First-principles data

At the OFR2 level, Ti$_3$AlC$_2$ (No. 194) (remark: the same as without the splitting, since it is a metal in OFR2) shows a highest zone-centre mode frequency (LO/TO splitting included) of 667 cm^-1.

At the r2SCAN+D3 level, ilmenite-type MgTiO$_3$ shows a highest zone-centre mode frequency (LO/TO splitting included) of 823 cm^-1.

At the BLYP level, pyrochlore Nd$_2$Zr$_2$O$_7$ shows a highest zone-centre mode frequency (LO/TO splitting included) of 713 cm^-1.

At the r2SCAN0 level, delafossite CuInO2 (R-3m) shows a highest zone-centre mode frequency (LO/TO splitting included) of 747 cm^-1.

According to r²SCAN, URu₂Si₂ (uranium ruthenium silicide) (I4/mmm) (remark: the same as without the splitting, since it is a metal in r²SCAN) has a highest zone-centre mode frequency (LO/TO splitting included) of 416 cm^-1.

According to r2SCAN+D4, rock-salt NbC (Fm-3m) (remark: the same as without the splitting, since it is a metal in r²SCAN+D4) has a highest zone-centre mode frequency (LO/TO splitting included) of 516 cm^-1.

At the r²SCAN level, CaWO4 (I41/a) shows a highest zone-centre mode frequency (LO/TO splitting included) of 925 cm^-1.